Simulation summary

## MoO3 (P63/m)
r2SCAN shifted to the HSE06 gap results
onset of direct absorption at 1 per μm: 4.53 eV
calculated onset above band gap: 0.21 eV
onset of direct absorption at 10 per μm: 5.03 eV
direct absorption at 589 nm: 0.00 per μm
efficiency of an ideal solar cell 0.5 μm thick by direct absorption: 0.0 %

## SrMgAu2Si2 (P-3m1)
r2SCAN results
permittivity at 633 nm (ε1): 0.80
permittivity at 633 nm (ε2): 14

## rhombohedral Cu₃ScSe₃ (R-3)
HSE06 results
electronic permittivity: 9.38
lowest optical vibration at Γ: 59 cm⁻¹
highest vibration at Γ, with the longitudinal shift: 273 cm⁻¹

## orthorhombic Au₁₀CaLa (Pmmm)
r2SCAN results
permittivity at 633 nm (ε1): -8.6
permittivity at 633 nm (ε2): 11

## tetragonal Cu₄O₄Sc₂SeTe₃Y₂ (I4mm)
PBEsol results
hole mass (harmonic mean over directions): 0.443 m_e

## orthorhombic FeO₆Sc₃ (Cmc2₁), ferromagnetic configuration
HSE06 results
magnetic moment: 0.50 μB/atom

## TiN(001) on NbSi2(0001) (C40 structure)
r2SCAN+rVV10 results
work of separation: 2.46 J/m²
work of adhesion (at most twice the metal's surface energy): 2.46 J/m²
spacing: 2.38 Å

## monoclinic C₈H₇NO₆ (P2₁/m)
r2SCAN+rVV10 results
mean Bader charge (C): 0.79 e
mean Bader charge (H): 0.36 e
mean Bader charge (O): -1.24 e
mean Bader charge (N): -1.37 e

## orthorhombic CoNi₃Y₄ (Pmm2)
r2SCAN results
mean Bader charge (Y): 1.49 e
mean Bader charge (Co): -1.43 e
mean Bader charge (Ni): -1.51 e

## cubic KO₆Os₂ (Fd-3m)
r2SCAN results
wavelength (dip in reflectance): 520 nm
reflectance (dip in reflectance): 13 %

## orthorhombic HgO₆Ta₂ (Pbcn)
HSE06 results
calculated least direct gap: 4.61 eV

## LaV0.75Y0.25O3 (Pnma), random alloy
HSE06 results
calculated band gap: 2.56 eV

## monoclinic (NH₄)₂CuF₄·2H₂O (C2/c)
r2SCAN+rVV10 results
energy above hull: 3 meV/atom
cohesive energy: 3.56 eV/atom
density: 2.19 g/cm³

## triclinic O₈P₂SrZr (P-1)
r2SCAN results
mean Bader basin volume (Sr): 17.6 Å³
mean Bader basin volume (Zr): 9.9 Å³
mean Bader basin volume (P): 2.8 Å³
mean Bader basin volume (O): 15.5 Å³

## tetragonal Bi₂Cu₂O₄ScTe₂ (I4/mmm)
r2SCAN+rVV10 results
nearest neighbours (Bi–O): 2.21 Å
nearest neighbours (Sc–O): 2.29 Å
nearest neighbours (Cu–Te): 2.59 Å

## tetragonal IrTe₄Y₅ (I4/mmm)
r2SCAN+rVV10 results
resistivity times mean free path along worst axis: 172 ×10⁻¹⁶ Ω m²

## trigonal F₆HfHg₃Se₂ (P-3m1)
r2SCAN results
mean Bader charge (Hg): 0.69 e
mean Bader charge (Hf): 2.90 e
mean Bader charge (Se): -0.16 e
mean Bader charge (F): -0.78 e

## hexagonal GaO₃Sc (P6₃/mmc)
r2SCAN results
mean Bader charge (Sc): 2.13 e
mean Bader charge (Ga): 1.99 e
mean Bader charge (O): -1.37 e

## triclinic Fe₂Ir₆Ru (P-1)
r2SCAN results
states at Fermi level with spin-orbit coupling: 0.97 per eV per atom
cohesive energy with spin-orbit coupling: 6.01 eV/atom

## o-hafnium(IV) oxide (Pca2₁), substitutional Mg impurity at the Hf site neighboring a substitutional La impurity at the Hf site
r2SCAN results
remark: the host may rearrange around Mg_Hf(0)
binding energy (positive if they attract) (La_Hf(-1) + Mg_Hf(0) → La_Hf–Mg_Hf(-1)): 1.09 eV

## tetragonal MnO₆PaSr₂ (I4/mmm)
r2SCAN+U results
volume: 14.3 Å³/atom

## tetragonal CaCoGe (P4/nmm)
r2SCAN results
bulk modulus: 65 GPa

## monoclinic CsFO₃U (P2₁/m), absolute temperature 300 K
r2SCAN results
lattice thermal conductivity (a): 1.1 W/(m K)
lattice thermal conductivity (b): 2.7 W/(m K)
lattice thermal conductivity (c): 0.82 W/(m K)

## monoclinic Au₆CaSb₂ (C2/m)
r2SCAN results
resistivity times mean free path along worst axis: 26.9 ×10⁻¹⁶ Ω m²